DFT results

* Ba₃(BO₃)P in #194: r²SCAN cell volume 358.6 Å³, number of atoms in the cell 16
* L12 PdAu₃ in #221: PBE+D3 cell volume (Z = 1) 66.20 Å³
* Ni₄Zn₃Ge in #229: r²SCAN cell volume 187.0 Å³, number of atoms in the cell 16
* AsSe2 in R-3m: rVV10 cell volume (hexagonal axes, Z = 6) 432.1 Å³
* Sc₄Pb₃Ge₅ in #8: GGA-PBEsol cell volume 494.8 Å³, number of formula units Z 2
* TiTa₂Cr in #123: GGA-PBEsol cell volume (4 atoms) 62.73 Å³, volume per atom 15.68 Å³
* BaAg₂TiF₈ in #10: LDA cell volume 173.4 Å³, number of formula units Z 1
* CsNaSe in #129: r2SCAN+rVV10 cell volume 196.9 Å³, number of formula units Z 2
* L12 Ag₃In: r2SCAN+rVV10 cell volume 71.88 Å³, number of formula units Z 1, volume per atom 17.97 Å³
* ordered Al₀.₂₅In₀.₇₅P₀.₇₅Sb₀.₂₅ in #6: HSE06 cell volume 210.2 Å³, number of atoms in the cell 8, volume per atom 26.27 Å³
* NbVRuC in P-6m2: optB88-vdW cell volume (Z = 2) 102.3 Å³, volume per atom 12.79 Å³
* Y₃PSb₂ in #164: AM05 cell volume (Z = 1) 157.9 Å³